DFT results

We ran r²SCAN on Ca₈In₂SiN₄ (Ibam, no. 72) and found that its bulk over shear modulus is 1.60, its longitudinal sound speed is 5.28 km/s, its transverse sound speed is 3.08 km/s, its mean sound speed is 3.42 km/s, its Debye temperature is 360 K and its minimum lattice thermal conductivity is 0.80 W/(m K). When ordered BaGa₀.₅Al₀.₅ (R3m, no. 160) is calculated with r2SCAN+rVV10 (remark: metallic, and in good metals electrons carry most of the heat), the bulk over shear modulus is 2.06, the longitudinal sound speed is 2.90 km/s, the transverse sound speed is 1.58 km/s, the mean sound speed is 1.76 km/s, the Debye temperature is 153 K and the minimum lattice thermal conductivity is 0.29 W/(m K). When Y₃Ni₄P₄ (Immm, no. 71) is calculated with r²SCAN (remark: metallic, and in good metals electrons carry most of the heat), the bulk over shear modulus is 1.57, the longitudinal sound speed is 6.56 km/s, the transverse sound speed is 3.84 km/s, the mean sound speed is 4.26 km/s, the Debye temperature is 510 K and the minimum lattice thermal conductivity is 1.3 W/(m K). When RbLa2C6O6N6Cl (P63/m) is calculated with r²SCAN, the bulk over shear modulus is 2.25, the longitudinal sound speed is 5.06 km/s, the transverse sound speed is 2.67 km/s, the mean sound speed is 2.99 km/s, the Debye temperature is 375 K and the minimum lattice thermal conductivity is 1.0 W/(m K). When Nb6MoRu (I4/mmm) is calculated with r²SCAN (remark: metallic, and in good metals electrons carry most of the heat), the bulk over shear modulus is 2.56, the longitudinal sound speed is 5.84 km/s, the transverse sound speed is 2.96 km/s, the mean sound speed is 3.32 km/s, the Debye temperature is 383 K and the minimum lattice thermal conductivity is 0.99 W/(m K). We ran r²SCAN on Ca₂Ag₃Al₄Sn (P4̄m2, no. 115) (remark: metallic, and in good metals electrons carry most of the heat) and found that its bulk over shear modulus is 2.45, its longitudinal sound speed is 4.59 km/s, its transverse sound speed is 2.36 km/s, its mean sound speed is 2.64 km/s, its Debye temperature is 283 K and its minimum lattice thermal conductivity is 0.67 W/(m K). We ran r2SCAN+rVV10 on SrCaMgSbAs (Cmc2₁, no. 36) and found that its bulk over shear modulus is 1.42, its longitudinal sound speed is 4.56 km/s, its transverse sound speed is 2.75 km/s, its mean sound speed is 3.04 km/s, its Debye temperature is 296 K and its minimum lattice thermal conductivity is 0.60 W/(m K). We ran r²SCAN on Ca₃YGa₄ (P4/mmm, no. 123) (remark: metallic, and in good metals electrons carry most of the heat) and found that its bulk over shear modulus is 1.56, its longitudinal sound speed is 4.55 km/s, its transverse sound speed is 2.68 km/s, its mean sound speed is 2.97 km/s, its Debye temperature is 307 K and its minimum lattice thermal conductivity is 0.67 W/(m K).